[r²SCAN+rVV10] Au(001) on N-ended Ta2N(11−21) (ε-Fe2N structure): separation work = 1.92 J/m², W_ad (capped at 2γ_metal) = 1.92 J/m², wetting angle = 67.8 degrees, interfacial spacing d = 1.73 angstrom
[r²SCAN+rVV10] orthorhombic FeAl6(100) deposited on tetragonal TiAlN2(110) [rock salt (100)]: ideal work of separation (W_sep) = 1.49 J/m², shortest film–substrate distance = 1.98 angstrom, CPD = 1.46 eV
[r²SCAN+rVV10] cubic CaF2(110) deposited on tetragonal AgGaS2(110): ideal work of separation (W_sep) = 0.661 J/m², shortest film–substrate distance = 1.86 angstrom, interface dipole Δ = -2.13 eV
[r²SCAN+rVV10] Cmce P(010) on I-42d CuInSe2(101): ideal work of separation (W_sep) = 0.36 J/m², shortest film–substrate distance = 2.21 angstrom, interface dipole Δ = -0.48 eV
[r²SCAN+rVV10] tetragonal AgGaSe2(101) deposited on tetragonal CdSiAs2(101), coincidence cell 2: ideal work of adhesion = 0.71 J/m², shortest cross-interface distance d_min = 2.39 angstrom, interface dipole Δ = 0.04 eV
[r²SCAN+rVV10] tetragonal VNi3(001) deposited on CsCl-type TlCl(100) (remark: this method failed a lab check: work of separation): ideal work of separation (W_sep) = 0.84 J/m²
[r²SCAN+rVV10] cubic GaN(110) deposited on cubic CaF2(110): ideal work of separation (W_sep) = 0.865 J/m², shortest film–substrate distance = 1.87 angstrom, interface dipole Δ = 1.64 eV
[r²SCAN+rVV10] Mo(110)/C-terminated W2C(110): separation work = 4.48 J/m², W_ad (capped at 2γ_metal) = 4.48 J/m², wetting angle = 70.8 degrees, interfacial spacing d = 1.60 angstrom
[r²SCAN+rVV10] Ag(001)/MgTiO3(10−14) (remark: this method failed a lab check: a work of adhesion's change between two substrates): separation work = 0.78 J/m², W_ad (capped at 2γ_metal) = 0.78 J/m², wetting angle = 114 degrees
[r²SCAN+rVV10] Fd-3m ZrW2(110) on I-42d CuAlS2(110) (remark: this method failed a lab check: work of separation): ideal work of separation (W_sep) = 2.75 J/m²
[r²SCAN+rVV10] I-43d Sc4C3(100) on P4/nmm BiOF(001): ideal work of separation (W_sep) = 1.64 J/m², shortest film–substrate distance = 1.95 angstrom, interface dipole Δ = -1.81 eV
[r²SCAN+rVV10] tetragonal Ti5Te4(100) deposited on cubic NbO(110): ideal work of separation (W_sep) = 1.62 J/m², shortest film–substrate distance = 1.92 angstrom, CPD = 1.17 eV
[r²SCAN+rVV10] Pmmn Cu3Al(100) on P42/mcm AgTaF6(102) (remark: this method failed a lab check: work of separation): ideal work of separation (W_sep) = 0.96 J/m²
[r²SCAN+rVV10] hexagonal Ti(0001) deposited on orthorhombic HfTe5(010): ideal work of separation (W_sep) = 2.60 J/m², shortest film–substrate distance = 2.59 angstrom, CPD = 0.06 eV
[r²SCAN+rVV10] monoclinic Pd7Se2(001) deposited on fluorite-type HgF2(100) (remark: this method failed a lab check: work of separation): ideal work of separation (W_sep) = 1.57 J/m²
[r²SCAN+rVV10] cubic KBr(100) deposited on tetragonal LaOBr(001): ideal work of separation (W_sep) = 0.161 J/m², shortest film–substrate distance = 3.45 angstrom, interface dipole Δ = 0.0558 eV